Computed values

According to DFT-PBE, orthorhombic As₃In₄P (space group Cmm2, no. 35) has a unit-cell volume of 921.5 Å³ and a number of formula units Z of 4.